formula & symmetry & system & method & remark & result \\
\hline
ScSb$_{3}$S$_{6}$ & Pbam, #55 & - & r2SCAN+rVV10 & - & formation enthalpy -0.78 eV per atom \\
ThFeCo$_{4}$ & P$\bar{6}$m2, #187 & - & r2SCAN & - & net spin moment 1.38 μB/atom \\
Al2S2Se & Cc & - & PBEsol & doubtful: two programs disagree under PBEsol & mean atomic volume 22.6 Å3/atom \\
KSrPO$_{4}$(001) slab & Pnma, #62 & terminated by Sr over 2 O, from the bulk band edges & r2SCAN & - & CBM depth below vacuum -1.19 eV \\
SrCuScF$_{6}$ & P4mm, #99 & - & r2SCAN & - & ρ 3.85 g/cm3; energy above the convex hull of competing phases 93 meV per atom; cohesive energy per atom 5.20 eV per atom; N(E$_{F}$) 0.08 per eV per atom \\
Ba$_{2}$Sc$_{4}$Os$_{2}$SnGe & P4/nmm, #129 & - & r2SCAN & - & shear modulus μ 28 GPa; elastic modulus (E) 72 GPa \\
C$_{5}$H$_{6}$N$_{2}$O$_{4}$ & P$\bar{1}$, #2 & - & HSE06 & - & theoretical minimum vertical gap between the valence and conduction bands 4.93 eV; theoretical band-gap energy (incl. SOC) 4.89 eV \\
amorphous ZrO$_{1.22}$N$_{0.52}$/SiGe gate stack & - & - & dielectric-dependent PBE0 & a learned potential made the glass; this method failed its lab check & theoretical insulator band gap 3.942 eV \\
CaCu4O3 & Pc & - & r2SCAN & - & ρ 6.22 g/cm3; energy above the convex hull of competing phases 58 meV per atom; cohesive energy per atom 4.42 eV per atom; N(E$_{F}$) 0.15 per eV per atom \\
AlP$_{1-x}$Sb$_{x}$ (x = 0.8125)/InAs interface (substrate: GaSb(001)) & - & - & HSE06 + SOC & - & CBO (InAs − AlP$_{0.1875}$Sb$_{0.8125}$) -1.155 eV; VBO (AlP$_{0.1875}$Sb$_{0.8125}$ − InAs) 0.110 eV; theoretical bandgap of AlP$_{0.1875}$Sb$_{0.8125}$ 1.307 eV; theoretical bandgap of InAs 0.263 eV \\
Ru2IrO6 & P-3m1 & (10-10) surface, 11.9 Å film & LDA & - & N(E) within ~0.2 eV of E$_{F}$ 0.468 states/eV per atom \\
Sc2TaPt3 & Immm & - & r2SCAN & without LO-TO splitting & maximum zone-center phonon frequency (no LO-TO splitting) 229 cm^-1 \\